Computed values

compound	space group	functional	result
spinel Cr2MnS4	Fd-3m, No. 227	r²SCAN	bulk over shear modulus 2.38; longitudinal sound speed 6.10 km/s; transverse sound speed 3.16 km/s; mean sound speed 3.54 km/s; Debye temperature 399 K; minimum lattice thermal conductivity 0.99 W/(m K)
strontium iridium tantalum oxide (Sr2IrTaO6)	C2/m, No. 12	r²SCAN	field gradient Vzz (Sr) -2.62 ×10²¹ V/m²; field gradient's asymmetry (Sr) 0.58; quadrupole coupling size (Sr) 19.3 MHz; highest NQR line (Sr) 3.13 MHz; field gradient's asymmetry (Ta) 0.21